Calculated properties

cinnabar (HgS) (P3_221) (ε_biax = -4.5% in the (10-10) plane, all other strains zero) was studied in r²SCAN+D3(BJ) (remark: doubtful: two programs disagree under rev-vdW-DF2), where its energy relative to the unstrained cell equals 23.84 meV/atom and its mean in-plane stress, positive in tension equals -4.051 GPa.

zinc-blende BAs (+3.38% shear deformation between [110] and [001]) was studied in GFN1-xTB (tight binding), where its energy relative to the unstrained cell equals 7.162 meV/atom and its shear stress equals 5.195 GPa.

zinc-blende AlN (biaxial ε∥ = +1.5%, (001) plane) was studied in PET-OMat-S (machine-learned potential), where its energy relative to the unstrained cell equals 4.332 meV/atom and its mean in-plane stress, positive in tension equals 4.188 GPa.

Ge2SeTe (R3m) (uniaxial [1-100] strain of +1.5%) was studied in r²SCAN+rVV10, where its energy relative to the unstrained cell equals 1.066 meV/atom and its uniaxial stress, positive in tension equals 0.850 GPa.

Within LAK, InGaN2 (R-3m) (biaxial ε∥ = +0.8%, (10-10) plane) is found to have an energy relative to the unstrained cell of 1.278 meV/atom and a mean in-plane stress, positive in tension of 2.452 GPa.

Na2PtI6 (R-3) (uniaxial [11-20] strain of -1.5%) was studied in rVV10, where its energy relative to the unstrained cell equals 0.472 meV/atom and its uniaxial stress, positive in tension equals -0.287 GPa.

Within SevenNet-0 (machine-learned potential), rutile-type IrO2 (uniaxial [100] strain of +1%) is found to have an energy relative to the unstrained cell of 0.280 meV/atom and a uniaxial stress, positive in tension of 0.817 GPa.

Within LDA, SiGeCl4 (Pmn2_1) (ε_biax = +3% in the (100) plane, all other strains zero) is found to have an energy relative to the unstrained cell of 3.371 meV/atom and a mean in-plane stress, positive in tension of 0.634 GPa.

Within r²SCAN+rVV10, Ge2S3 (R-3) (uniaxial [0001] strain of -1%) is found to have an energy relative to the unstrained cell of 0.090 meV/atom and a uniaxial stress, positive in tension of -0.109 GPa.

Mg3ZnSe4 (Amm2) (-2% biaxial strain in the (010) plane) was studied in optPBE-vdW, where its energy relative to the unstrained cell equals 5.036 meV/atom and its mean in-plane stress, positive in tension equals -1.465 GPa.

Within PBEsol, half-Heusler ZrPtSn (+3% strain along the [001] axis, no transverse cell relaxation) is found to have an energy relative to the unstrained cell of 11.99 meV/atom and a uniaxial stress, positive in tension of 6.229 GPa.

Within SevenNet-0 (machine-learned potential), AuCuAl2Se4 (I-4) (+1.12% shear deformation between [100] and [001]) is found to have an energy relative to the unstrained cell of 0.199 meV/atom and a shear stress of 0.246 GPa.

Ag2SnPbBr6 (Cm) (biaxial ε∥ = -1%, (001) plane) was studied in PBEsol, where its energy relative to the unstrained cell equals 0.561 meV/atom and its mean in-plane stress, positive in tension equals -0.252 GPa.

Within MACE-MPA-0 (machine-learned potential), KYbBr3 (Pm-3m) (+1.5% biaxial strain in the (111) plane, other dimensions held) is found to have an energy relative to the unstrained cell of 2.378 meV/atom and a mean in-plane stress, positive in tension of 0.666 GPa.

Within mBEEF, Au3Cu (Pm-3m) (-1% biaxial strain in the (110) plane) is found to have an energy relative to the unstrained cell of 1.643 meV/atom and a mean in-plane stress, positive in tension of -1.511 GPa.

Within SevenNet-0 (machine-learned potential), Mn6S4SeTe (Cm) (+1.5% strain along the [001] axis, no transverse cell relaxation) (remark: not the ground state) is found to have an energy relative to the unstrained cell of 1.368 meV/atom and a uniaxial stress, positive in tension of 1.199 GPa.

Within PBEsol, Ba3Sb2O8 (R-3m) (biaxial ε∥ = +1.2%, (0001) plane) is found to have an energy relative to the unstrained cell of 1.486 meV/atom and a mean in-plane stress, positive in tension of 1.131 GPa.

Zn5S2Se3 (Imm2) (uniaxial [010] strain of +1.2%) was studied in Stillinger-Weber (force field), where its energy relative to the unstrained cell equals 0.796 meV/atom and its uniaxial stress, positive in tension equals 0.998 GPa.

layered hexagonal MgMoN2 (biaxial ε∥ = +1.6%, (11-20) plane) was studied in PBEsol, where its energy relative to the unstrained cell equals 8.374 meV/atom and its mean in-plane stress, positive in tension equals 8.773 GPa.

Within r²SCAN+D3(BJ)-ATM, CsSbCl6 (R-3) (ε_biax = +2.4% in the (0001) plane, all other strains zero) is found to have an energy relative to the unstrained cell of 2.775 meV/atom and a mean in-plane stress, positive in tension of 0.556 GPa.

Within r2SCAN, Mo2Co3Si4 (Imm2) (ε_biax = +3.6% in the (001) plane, all other strains zero) (remark: doubtful) is found to have an energy relative to the unstrained cell of 47.10 meV/atom.

Na2LiRhH6 (P-3m1) (biaxial ε∥ = -1.6%, (0001) plane) was studied in r2SCAN, where its energy relative to the unstrained cell equals 1.241 meV/atom and its mean in-plane stress, positive in tension equals -1.115 GPa.

C (Fd-3m) (uniaxial [111] strain of -2.4%) was studied in SCC-DFTB (tight binding), where its energy relative to the unstrained cell equals 14.72 meV/atom and its uniaxial stress, positive in tension equals -35.76 GPa.

Within PBEsol, Sn3Si2 (R3m) (+1.6% uniaxial strain along [11-20], other dimensions held) is found to have an energy relative to the unstrained cell of 2.267 meV/atom and a uniaxial stress, positive in tension of 1.587 GPa.